formula; symmetry; method; result
tetragonal LiO4I; I41/a; r²SCAN; "cell volume V 293.3 Å³; number of formula units Z 4"
Cu2ZnSnS4; Ama2; PBEsol+D3(BJ); "cell volume V 606.7 Å³; number of atoms in the cell 32"
monoclinic Hg2Mg3ZnS4Se2; Pm; MACE-MPA-0+D3(BJ) (machine-learned potential); "cell volume V (12 atoms) 289.6 Å³; volume per atom 24.13 Å³"
InS9; P-3; HSEsol; cell volume V (20 atoms) 574.6 Å³
tetragonal Y3Ag2Al; P4/mmm; PBEsol; "cell volume V 137.6 Å³; number of atoms in the cell 6"
monoclinic AlB3Sb3As; Cm; r²SCAN; "cell volume V (Z = 2) 311.0 Å³; volume per atom 19.44 Å³"
rhombohedral Ru2Ir2CuAl3; R-3m; r²SCAN; "cell volume V (hexagonal axes) 316.0 Å³; number of atoms in the cell 24"
monoclinic Al4N2PAs; Cm; PET-OMat-S (machine-learned potential); cell volume V (16 atoms) 250.7 Å³
YPdHgGe2; I-4m2; r²SCAN+SOC; "cell volume V 196.4 Å³; number of atoms in the cell 10"
triclinic Ca4GeTe3Se2; P1; PBEsol; "cell volume V (Z = 1) 283.8 Å³; volume per atom 28.38 Å³"
cubic Sr2TiSnO6; Fm-3m; rigid-ion Morse (force field); "cell volume V (Z = 4) 509.4 Å³; volume per atom 12.73 Å³"
monoclinic SnV2O5; P21/c; r²SCAN+U+rVV10; "cell volume V 344.0 Å³; number of formula units Z 4; volume per atom 10.75 Å³"
monoclinic InGa3As2Sb2; Pm; PET-OMAD-S (machine-learned potential); "cell volume V 215.2 Å³; number of atoms in the cell 8"
tetragonal TiMoAgCu2; I4mm; PBEsol; cell volume V (Z = 2) 141.1 Å³
cinnabar-type CdTe; -; Stillinger-Weber (force field); "cell volume V 195.0 Å³; number of atoms in the cell 6"
orthorhombic NaTiCl3; Fddd; r²SCAN+U+rVV10; "cell volume V 1895 Å³; number of formula units Z 16; volume per atom 23.69 Å³"
hexagonal K3Mo2Cl9; P63/m; r²SCAN+U+rVV10; "cell volume V 741.7 Å³; number of atoms in the cell 28; volume per atom 26.49 Å³"
tetragonal RbSrBi; P4/nmm; rSCAN; "cell volume V 291.5 Å³; number of atoms in the cell 6; volume per atom 48.59 Å³"
monoclinic WTiSi2; P21/m; r²SCAN+SOC; cell volume V (8 atoms) 115.0 Å³
orthorhombic Ga3PAs2; Imm2; PBE; "cell volume V 272.6 Å³; number of atoms in the cell 12; volume per atom 22.72 Å³"
cubic UOsGa3; Pm-3m; r²SCAN; cell volume V (Z = 3) 262.8 Å³
trigonal In2AsN; P3; r²SCAN+rVV10; "cell volume V (Z = 19) 1617 Å³; volume per atom 21.28 Å³"
MnP-type PdGe; Pnma; PET-MAD-S 1.6 (machine-learned potential); cell volume V (8 atoms) 129.7 Å³
cubic Co; Fm-3m; PBEsol; cell volume V (4 atoms) 41.46 Å³
CePd2P2; I4/mmm; r²SCAN; "cell volume V 171.6 Å³; number of atoms in the cell 10; volume per atom 17.16 Å³"
rock-salt ZrN; Fm-3m; LAK; "cell volume V 99.18 Å³; number of formula units Z 4"
rhombohedral ordered GeSe0.5Te0.5; R3m; SCAN; "cell volume V (hexagonal axes) 296.4 Å³; number of atoms in the cell 12"
rhombohedral PbGePAs; R3m; LDA; "cell volume V (hexagonal axes, Z = 3) 338.6 Å³; volume per atom 28.22 Å³"
Zr2Ti3N5; Immm; PET-OMat-S (machine-learned potential); "cell volume V 214.6 Å³; number of atoms in the cell 20"
NbPt2Se3Te3; Cm; r²SCAN+rVV10; "cell volume V (Z = 2) 452.4 Å³; volume per atom 25.13 Å³"
cubic Fe3CoN4; P-43m; OFR2; cell volume V (8 atoms) 74.22 Å³
Ta4WC5; C2/m; PET-OMat-S (machine-learned potential); "cell volume V 221.4 Å³; number of formula units Z 2"